- CdZn5S5Se (space group P3m1, No. 156): PBE+D3 unit-cell volume (12 atoms) 249.7 Å³
- C12H4P2Se2 (space group P-1, No. 2): r²SCAN+D3(BJ) unit cell volume 576.9 Å³, number of formula units Z 2, volume per atom 14.42 Å³
- ordered Rb0.5Li0.5HBr2 (space group I222, No. 23): HSE06 hybrid DFT unit cell volume (16 atoms) 456.0 Å³
- ordered PbSe0.5Te0.5 (space group R-3m, No. 166): MS2 unit cell volume (hexagonal axes, 12 atoms) 371.0 Å³